r2SCAN predicts that Bi2Pt2ZrMg (I-42d) has a vibrational Helmholtz free energy at 50 K of 23 meV/atom, a vibrational Helmholtz free energy at 100 K of 18 meV/atom, a vibrational Helmholtz free energy at 200 K of -6 meV/atom, a vibrational Helmholtz free energy at 298 K of -42 meV/atom, a vibrational Helmholtz free energy at 600 K of -194 meV/atom and a vibrational Helmholtz free energy at 1000 K of -457 meV/atom.
r2SCAN gives GaPtU (P-62m) a vibrational Helmholtz free energy at 50 K of 20 meV/atom, a vibrational Helmholtz free energy at 100 K of 13 meV/atom, a vibrational Helmholtz free energy at 200 K of -13 meV/atom, a vibrational Helmholtz free energy at 298 K of -52 meV/atom, a vibrational Helmholtz free energy at 600 K of -215 meV/atom and a vibrational Helmholtz free energy at 1000 K of -491 meV/atom.
r2SCAN predicts that Er2ZnS4 (Pnma) has a vibrational Helmholtz free energy at 50 K of 34 meV/atom, a vibrational Helmholtz free energy at 100 K of 30 meV/atom, a vibrational Helmholtz free energy at 200 K of 12 meV/atom, a vibrational Helmholtz free energy at 298 K of -17 meV/atom, a vibrational Helmholtz free energy at 600 K of -147 meV/atom and a vibrational Helmholtz free energy at 1000 K of -379 meV/atom.
r²SCAN+rVV10 predicts that Na6MnTe4 (P63mc) has a vibrational Helmholtz free energy at 50 K of 20 meV/atom, a vibrational Helmholtz free energy at 100 K of 14 meV/atom, a vibrational Helmholtz free energy at 200 K of -14 meV/atom, a vibrational Helmholtz free energy at 298 K of -53 meV/atom, a vibrational Helmholtz free energy at 600 K of -217 meV/atom and a vibrational Helmholtz free energy at 1000 K of -494 meV/atom.